DFT results

* tetragonal AlTaO4 (I4_1md): HSE06 calculated band gap 4.31 eV
* monoclinic Pb3GeO5 (P2_1): r²SCAN largest Pockels coefficient 1.52 pm/V, largest n3r 16.9 pm/V, largest n3r over the permittivity along the field 0.88 pm/V
* amorphous Fe68B16Ni12Mo2Si2: r²SCAN (remark: a learned potential made the glass; this method failed its lab check) vibrational thermal conductivity at 300 K 0.88 W/(m K)
* stannite-type Cu2CdSiTe4: r2SCAN+rVV10 electron density of states mass 0.39 m_e, effective density of conduction states at 300 K 6.2e+18 per cm³, distance to the next conduction band 0.72 eV, hole mass 0.48 m_e, hole density of states mass 1.1 m_e, effective density of valence states at 300 K 3e+19 per cm³